First-principles data

Task: estimate the r²SCAN+U result for monoclinic CrCdF$_4$ (P2$_1$/c).
Answer: mass per unit volume 4.72 g/cc and energy relative to the most stable decomposition products 86 meV per atom

Q: What does r²SCAN give for cubic RuScBa$_2$O$_6$ (Fm-3m)?
A: The mass per unit volume is 6.36 g/cc and the energy of cohesion is 5.91 eV/atom.

Task: estimate the r²SCAN result for rhombohedral Hg$_{17}$Ba$_2$ (R-3m) (no spin).
Answer: mass per unit volume 11.49 g/cc, energy of cohesion 0.86 eV/atom and electronic density of states at the Fermi level N(E$_F$) 0.384 per eV per atom

Q: What does GGA-PBEsol give for cubic Cd$_2$C (Fm-3m)?
A: The mass per unit volume is 8.100 g/cc, the nearest-neighbor distance averaged over all atoms is 2.508 angstrom, the a-axis length is 5.791 angstrom and the average nearest-neighbor distance at the 4-coordinate Cd site is 2.508 angstrom.